First-principles data

Q: What does r²SCAN give for Hf1 Ir1 Ru1 Ti1 (F-43m)?
A: The incompressibility is 215 GPa.

Task: estimate the r²SCAN result for Fe2 Hf3 In1 (P4/mmm).
Answer: incompressibility 120 GPa

Task: estimate the r²SCAN result for MnAuSe4 (P2/m).
Answer: incompressibility 36 GPa

Q: What does r²SCAN give for Al2 Ti3 W1 (P4/mmm)?
A: The incompressibility is 141 GPa.

Task: estimate the r²SCAN result for Au1 Cu1 Nb2 S4 (P-3m1).
Answer: incompressibility 112 GPa

Q: What does r2SCAN+U give for Fe3O5 (C2/c)?
A: The incompressibility is 186 GPa.

Q: What does PET-OMAD-S (machine-learned potential) give for Au1 Mg2 Ni1 (Fm-3m)?
A: The incompressibility is 92 GPa.

Q: What does r2SCAN+rVV10 give for C₄H₈N₂O₂S (P-1)?
A: The incompressibility is 14 GPa.

Task: estimate the r²SCAN result for ordered Zr₀.₅Ti₂.₅N₂ (C2/m).
Answer: incompressibility 212 GPa

Task: estimate the PBEsol result for In2 Ir2 Mg1 Y1 (P-3m1).
Answer: incompressibility 109 GPa

Q: What does r²SCAN give for Dy1 Ru1 Si1 (Pnma)?
A: The incompressibility is 141 GPa.

Task: estimate the PET-OMAD-S (machine-learned potential) result for Cu2 Nb1 Pt5 (I4/mmm).
Answer: incompressibility 222 GPa

Q: What does HSEsol give for YNb2Al4 (I4/mmm)?
A: The incompressibility is 127 GPa.

Task: estimate the r2SCAN+rVV10 result for C16H8Cl2Cu2N4O2 (P-1).
Answer: incompressibility 22 GPa

Task: estimate the r²SCAN result for Be18 Ni2 Sc1 Si4 Ti1 (I4/mcm).
Answer: incompressibility 135 GPa

Task: estimate the r²SCAN result for Ba1 Ga2 Pb1 Zn1 (Imm2).
Answer: incompressibility 46 GPa